r2SCAN predicts that B2Eu2O5 (space group P-1, No. 2) has a conventional cell volume (18 atoms) of 248.4 Å³.

PBEsol predicts that PtCo3Si4 (space group Amm2) has a volume of the unit cell of 188.1 Å³ and a number of formula units Z of 2.

SevenNet-0 (machine-learned potential) predicts that CoIr (space group P63/mmc, No. 194) (remark: not the ground state) has a unit cell volume of 50.93 Å³, a number of atoms in the cell of 4 and a volume per atom of 12.73 Å³.

r2SCAN+rVV10 predicts that As4CoNi3Sc (space group P21/m, No. 11) has a volume of the conventional unit cell of 261.7 Å³, a number of atoms in the cell of 18 and a volume per atom of 14.54 Å³.

HSE06 gives Hg3S3SeTe2Zn3 (space group Cm, No. 8) a unit cell volume of 633.6 Å³ and a number of formula units Z of 2.

r2SCAN+rVV10 predicts that Cl2ILi (space group R-3m, No. 166) has a volume of the conventional unit cell (hexagonal axes, Z = 3) of 317.2 Å³.

HSE06 predicts that AgNaS (space group F-43m, No. 216) has a unit cell volume (Z = 4) of 250.2 Å³ and a volume per atom of 20.85 Å³.

PBE gives ordered CdS0.5Se0.5 (space group R-3m, No. 166) a unit cell volume (hexagonal axes) of 267.3 Å³ and a number of atoms in the cell of 12.

GFN1-xTB (tight binding) predicts that AsB2N (space group P-6m2, No. 187) (remark: doubtful: it relaxed to a cell whose proportions differ from the given one's by over 8%) has a volume of the conventional unit cell of 49.29 Å³ and a number of atoms in the cell of 4.

HSE06 predicts that AuCuI4 (space group P2/c, No. 13) has a cell volume V (12 atoms) of 488.4 Å³ and a volume per atom of 40.70 Å³.

MS2 predicts that BP (space group Fm-3m) has a unit cell volume of 78.20 Å³ and a number of atoms in the cell of 8.

r2SCAN gives Cd2SnSSe2 (space group P3m1) a unit cell volume (6 atoms) of 181.3 Å³.